| Formula | Symmetry | Functional | Remark | Result |
|---|---|---|---|---|
| plutonium monosilicide (PuSi) | F-43m | LDA | not the ground state | total spin moment 4.93 μB/formula unit |
| CdCu4Sc | F-43m | r2SCAN | - | magnetic moment 0.00 μB per formula unit |
| LiBeCl3 | Cmc21 | PBE | - | net moment per formula unit 0.00 μB |
| WNi5Rh6 | C2/m | r2SCAN | - | net magnetic moment 6.4 μB per formula unit |
| Bi5Cu2O12 | C2/m | r2SCAN | - | net moment per formula unit 5.00 μB |
| RhH3 | R-3c | r2SCAN | - | total magnetic moment 0.00 μB per formula unit |
| rock-salt thorium monoarsenide | - | r2SCAN+rVV10 | - | net magnetic moment 0.00 μB/formula unit |
| Cl2CuHg2P | Fdd2 | HSE06 | - | total magnetic moment 0.00 μB/formula unit |
| Al12Er3Ru4 | P6_3/mmc | r2SCAN | 4f moments left out; the magnetic order is undecided | net moment per formula unit 0.68 μB |
| Cu2O2Zn | P4_12_12 | r2SCAN | - | magnetic moment 0.00 μB per formula unit |
| B5CdTi3 | P-3m1 | r2SCAN | - | magnetic moment 0.00 μB per formula unit |
| Cd2MgMnTe4 | Pmn2_1 | r2SCAN+rVV10 | - | magnetic moment per formula unit 0.00 μB |
| AlFeLa2O6 | Fm-3m | r2SCAN | another spin order may be lower | net magnetic moment 2.81 μB per formula unit |
| Zn3In36CrN40 | Pm | r2SCAN | - | net magnetic moment 0.00 μB/formula unit |
| ZrNbWN5 | P21 | r2SCAN | - | magnetic moment 0.00 μB per formula unit |
| BiCuSe | Pmn2_1 | r2SCAN | - | magnetic moment 0.00 μB/formula unit |
| InLiS4Ti | Imma | r2SCAN | - | total spin moment 0.00 μB/formula unit |
| Mn3Sn | Pm-3n | PBEsol | not the ground state | magnetic moment per formula unit 4.48 μB |
| Ag3Br3ClI | Aem2 | r2SCAN+rVV10 | - | net magnetic moment per formula unit 0.00 μB |
| Co3ZnAl2 | P4/mmm | PBEsol | - | total spin moment 0.00 μB per formula unit |
| CuF6Sn | P-1 | r2SCAN | other calculations of this phase find no net moment | total spin moment 1.00 μB per formula unit |
| Fe6Mn | C2/m | PBEsol | doubtful; another spin order may be lower | magnetic moment per formula unit 6.35 μB |
| GaMnO3 | C2/m | r2SCAN | - | net moment 0.00 μB per formula unit |
| CsScSeTe | P2_1/m | r2SCAN+rVV10 | - | net magnetic moment 0.00 μB per formula unit |
| CoNiY2 | P4/mmm | v2-sregTM | another spin order may be lower | net moment 0.76 μB/formula unit |
| AuCsH2 | P4/mmm | r2SCAN | - | net magnetic moment per formula unit 0.00 μB |
| InSb2Se4Te2Tl3 | P-3m1 | r2SCAN | - | total magnetic moment per formula unit 0.00 μB |
| Ce2FeO4 | I4/mmm | r2SCAN | another spin order may be lower | magnetic moment 5.43 μB/formula unit |
| TaOI3 | C2/m | r2SCAN+rVV10 | - | net moment 0.00 μB per formula unit |
| C8CsHf8P4Se8Ta8 | P-6m2 | r2SCAN | - | magnetic moment 0.00 μB per formula unit |
| Co4IrMn | F-43m | LDA | another spin order may be lower | net magnetic moment 10.99 μB/formula unit |
| Ba3P6Si4 | P2_1/m | r2SCAN+rVV10 | - | total magnetic moment per formula unit 0.00 μB |